Simulation summary

Calculations on trigonal Fe7Mn3 (P3m1, no. 156) with DFT (PBEsol) yield a volume of the conventional unit cell (10 atoms) of 99.41 Å³.
Calculations on L12 NbZn3 with SevenNet-l3i5 (machine-learned potential) yield a unit cell volume (4 atoms) of 61.56 Å³ and a volume per atom of 15.39 Å³.
Calculations on Pb2SeTe (P4/mmm) with GFN1-xTB (tight binding) yield a cell volume of 113.2 Å³, a number of atoms in the cell of 4 and a volume per atom of 28.29 Å³.
With r2SCAN meta-GGA, we obtain for tetragonal Hf4CoAg (P4/mmm, no. 123) a cell volume (6 atoms) of 114.8 Å³.
Calculations on orthorhombic Cd(NO3)Br (Pna21, no. 33) with r2SCAN+rVV10 yield a unit cell volume of 397.4 Å³ and a number of formula units Z of 4.
Calculations on tetragonal NbZn2Al (P4/mmm, no. 123) with HISS+SOC yield a unit cell volume (4 atoms) of 60.19 Å³.
Calculations on rhombohedral IrCo2Al4 (R-3m, no. 166) with vdW-DF yield a cell volume (hexagonal axes) of 299.6 Å³ and a number of atoms in the cell of 21.
With LAK, we obtain for tetragonal PbSnO2S (P4/mmm, no. 123) a unit-cell volume of 86.69 Å³ and a number of atoms in the cell of 5.
Calculations on tetragonal Cs3HgCl5 (I4/mcm, no. 140) with r2SCAN+rVV10 yield a unit cell volume (36 atoms) of 1241 Å³.
With PET-OMat-S (machine-learned potential), we obtain for orthorhombic BaSr4La (Amm2, no. 38) a volume of the unit cell (12 atoms) of 627.7 Å³.
Calculations on monoclinic ZrPtGe4 (P2/m, no. 10) with PET-OMat-S (machine-learned potential) yield a volume of the conventional unit cell (Z = 1) of 113.6 Å³.
Calculations on trigonal MoTe2 (P31m, no. 157) with r2SCAN+D4 yield a volume of the conventional unit cell of 235.7 Å³ and a number of formula units Z of 3.
With r2SCAN+D3(BJ), we obtain for triclinic C22H32Se4 (P-1, no. 2) a cell volume V of 541.0 Å³ and a number of atoms in the cell of 58.
Calculations on trigonal InGaBP3 (P3m1, no. 156) with PET-OMat-S (machine-learned potential) yield a volume of the conventional unit cell (6 atoms) of 116.2 Å³.
With r2SCAN meta-GGA, we obtain for tetragonal ordered GaSb0.5P0.5 (I-42d, no. 122) a unit cell volume of 385.9 Å³ and a number of atoms in the cell of 16.
Calculations on GaPd6Te (P4/mmm) with optB88-vdW yield a volume of the conventional unit cell (Z = 1) of 131.4 Å³.
Calculations on tetragonal CdSiP2 (I-42d, no. 122) with r2SCAN meta-GGA yield a unit-cell volume (16 atoms) of 339.8 Å³ and a volume per atom of 21.24 Å³.
With r2SCAN meta-GGA, we obtain for monoclinic Ag2CdGeO4 (C2/m, no. 12) a conventional cell volume (Z = 2) of 215.4 Å³ and a volume per atom of 13.46 Å³.
With PET-OMat-S (machine-learned potential), we obtain for tetragonal Ir2CoPt (P4mm, no. 99) a unit cell volume (Z = 1) of 55.70 Å³ and a volume per atom of 13.93 Å³.
With r2SCAN+rVV10, we obtain for tetragonal ordered Mg0.5Zn0.5Sb (P4/nmm, no. 129) a cell volume V (8 atoms) of 257.9 Å³.
Calculations on PtAl4 (I4/m) with DFT (PBEsol) yield a volume of the unit cell of 152.2 Å³, a number of atoms in the cell of 10 and a volume per atom of 15.22 Å³.
Calculations on orthorhombic NbZrTi2Si8 (Amm2, no. 38) with DFT (PBEsol) yield a volume of the unit cell of 352.3 Å³, a number of formula units Z of 2 and a volume per atom of 14.68 Å³.
Calculations on tetragonal ordered Cu4Si0.5Ge0.5 (P4/m, no. 83) with r2SCAN-L yield a volume of the conventional unit cell (10 atoms) of 121.7 Å³.
With r2SCAN meta-GGA, we obtain for orthorhombic Cu2IrAg (Pmmm, no. 47) a volume of the conventional unit cell (4 atoms) of 54.99 Å³.
With MACE-MPA-0 (machine-learned potential), we obtain for dhcp Cu a volume of the conventional unit cell of 48.19 Å³, a number of atoms in the cell of 4 and a volume per atom of 12.05 Å³.
With DFT (PBEsol), we obtain for rhombohedral HfGaS2 (R-3m, no. 166) a cell volume (hexagonal axes, 12 atoms) of 265.3 Å³.
With r2SCAN meta-GGA, we obtain for MoPt4 (I4/mmm) a cell volume of 152.3 Å³, a number of formula units Z of 2 and a volume per atom of 15.23 Å³.
Calculations on Pa3Ru2RhGa3 (P-62m) with r2SCAN meta-GGA yield a cell volume V of 168.2 Å³ and a number of atoms in the cell of 9.
With r2SCAN meta-GGA, we obtain for trigonal TiW3Fe8 (P3m1, no. 156) a cell volume V (Z = 1) of 155.5 Å³.
With SCAN+rVV10, we obtain for In5AlP2As4 (R3) a cell volume V (hexagonal axes) of 939.6 Å³ and a number of atoms in the cell of 36.
With r2SCAN+rVV10, we obtain for hexagonal K18SbP5 (P-6m2, no. 187) a unit cell volume (Z = 1) of 853.2 Å³.
With PBE+D3(BJ), we obtain for WMoS2Se2 (P-6m2) a unit cell volume of 111.2 Å³ and a number of atoms in the cell of 6.